Simulation summary

At the HSE level, HfGeS4 (Cmc21) shows a calculated single-layer band gap of 1.89 eV.